Computed values

crystal  symmetry  case  theory  median phonon mean free path for heat conduction [nm]  median velocity of the phonons responsible for heat conduction [km s⁻¹]  median lifetime of heat-carrying phonons [ps]
Sr₂ScAlS₅  Cmc2₁, No. 36  T = 600 K  r²SCAN  8.4  2.4  3.4
scheelite LiYF₄  -  T = 600 K  r²SCAN  13  2.8  3.9
Ba₂Mg(BO₃)₂  R3̄m, No. 166  T = 300 K  r²SCAN  8.9  2.5  3.5
BaYCuTe₃  Cmcm, No. 63  T = 600 K  r2SCAN+rVV10  8.2  1.8  5.4
stannite-type Cu₂FeSnSe₄  -  T = 300 K  r²SCAN  180  2.1  85
BaNi₂V₂O₈  R3̄, No. 148  T = 300 K  r2SCAN+U  20  2.6  7.1
Co₅B₁₆  Pmma, No. 51  T = 600 K  r²SCAN  24  4.9  5.2
Ag₃NbTe₄  P4̄3m, No. 215  T = 300 K  r2SCAN+rVV10  96  1.1  72
orthorhombic perovskite GdGaO₃  -  T = 300 K  r²SCAN  60  2.9  16
V3MoS8  Cm  at 300 K  r2SCAN+rVV10  78  3.7  17
Sr6P3N  R-3  at 300 K  r2SCAN+rVV10  41  2.0  19
MnInCr₂O₆  P1, No. 1  T = 300 K  r2SCAN+U  79  3.8  18